Simulation summary

Fe14O15 (space group P-1)
functional: r2SCAN+U
vibrational entropy (50 K): 23 J/(mol K)
vibrational entropy (100 K): 128 J/(mol K)
vibrational entropy (200 K): 386 J/(mol K)
vibrational entropy (298 K): 606 J/(mol K)
vibrational entropy (600 K): 1061 J/(mol K)
vibrational entropy (1000 K): 1421 J/(mol K)

Hf2Zn2C (space group R-3m, no. 166)
functional: r2SCAN
energy above hull: 172 meV/atom
cohesive energy: 5.09 eV/atom
states at Fermi level: 0.29 per eV per atom
unenhanced Sommerfeld coefficient: 3.35 mJ/(mol K²)
density: 10.3 g/cm³
formation energy with spin-orbit coupling: -0.436 eV/atom

LaPtCuGa2 (space group P4/nmm)
functional: r2SCAN
energy above hull: 13 meV/atom
cohesive energy: 4.63 eV/atom
states at Fermi level: 0.63 per eV per atom
unenhanced Sommerfeld coefficient: 7.40 mJ/(mol K²)
density: 9.36 g/cm³
formation energy with spin-orbit coupling: -0.792 eV/atom

Sr3CaRhO6 (space group R-3c, no. 167)
functional: r2SCAN
vibrational entropy (50 K): 14 J/(mol K)
vibrational entropy (100 K): 62 J/(mol K)
vibrational entropy (200 K): 164 J/(mol K)
vibrational entropy (298 K): 249 J/(mol K)
vibrational entropy (600 K): 422 J/(mol K)
vibrational entropy (1000 K): 559 J/(mol K)

LaGa5 (space group I4/mmm, no. 139)
functional: r2SCAN
energy above hull: 11 meV/atom
cohesive energy: 3.49 eV/atom
states at Fermi level: 0.24 per eV per atom
unenhanced Sommerfeld coefficient: 3.30 mJ/(mol K²)
density: 6.62 g/cm³

Cs2NaScP2 (space group Ibam, no. 72)
functional: r2SCAN+rVV10
isochoric heat capacity (50 K): 59.4 J/(mol K)
isochoric heat capacity (100 K): 100.8 J/(mol K)
isochoric heat capacity (200 K): 132.0 J/(mol K)
isochoric heat capacity (298 K): 141.0 J/(mol K)
isochoric heat capacity (600 K): 147.6 J/(mol K)
isochoric heat capacity (1000 K): 148.8 J/(mol K)

Zr3Fe2Rh (space group P4/mmm)
functional: PBEsol+DMFT
electronic heat capacity coefficient γ: 23.958 mJ/(mol K²)

Ba6AuSe2I3 (space group C2/m)
functional: r2SCAN+rVV10
energy above hull: 16 meV/atom
cohesive energy: 3.98 eV/atom
states at Fermi level: 0.33 per eV per atom
unenhanced Sommerfeld coefficient: 9.2 mJ/(mol K²)
density: 5.40 g/cm³
formation energy with spin-orbit coupling: -1.729 eV/atom

YScMg (space group P4/nmm, no. 129)
functional: r2SCAN
energy above hull: 71 meV/atom
cohesive energy: 3.29 eV/atom
states at Fermi level: 0.67 per eV per atom
unenhanced Sommerfeld coefficient: 4.71 mJ/(mol K²)
density: 3.22 g/cm³

AgGeO(AsO4) (space group C2/c)
functional: r2SCAN
isochoric heat capacity (50 K): 26.4 J/(mol K)
isochoric heat capacity (100 K): 66.4 J/(mol K)
isochoric heat capacity (200 K): 119.2 J/(mol K)
isochoric heat capacity (298 K): 148.8 J/(mol K)
isochoric heat capacity (600 K): 182.4 J/(mol K)
isochoric heat capacity (1000 K): 192.8 J/(mol K)

In2GaSn (space group P4/mmm)
functional: r2SCAN
energy above hull: 120 meV/atom
cohesive energy: 2.60 eV/atom
states at Fermi level: 0.45 per eV per atom
unenhanced Sommerfeld coefficient: 4.24 mJ/(mol K²)
density: 7.03 g/cm³
formation energy with spin-orbit coupling: 0.121 eV/atom

Au3In with Sn on 3 of 6 In sites
functional: r2SCAN
volume change on forming from the elements: -5.99 %
heat of formation: -0.0866 eV/atom
energy above competing phases: 0.0330 eV/atom

CaAu8Bi3 (space group R3m, no. 160)
functional: r2SCAN
energy above hull: 28 meV/atom
cohesive energy: 3.23 eV/atom
states at Fermi level: 0.25 per eV per atom
unenhanced Sommerfeld coefficient: 7.0 mJ/(mol K²)
density: 14.44 g/cm³
formation energy with spin-orbit coupling: -0.180 eV/atom

Sr2Ag2RuO6 (space group C2/m, no. 12)
functional: r2SCAN
energy above hull: 146 meV/atom
cohesive energy: 4.47 eV/atom
states at Fermi level: 0.47 per eV per atom
unenhanced Sommerfeld coefficient: 12.1 mJ/(mol K²)
density: 4.95 g/cm³

TiCo (space group Pm-3m, no. 221)
functional: PBEsol+DMFT
electronic heat capacity coefficient γ: 9.496 mJ/(mol K²)

Sc3Pd2Al3Si (space group P-62m, no. 189)
functional: r2SCAN
energy above hull: 112 meV/atom
cohesive energy: 4.72 eV/atom
states at Fermi level: 0.33 per eV per atom
unenhanced Sommerfeld coefficient: 6.93 mJ/(mol K²)
density: 4.81 g/cm³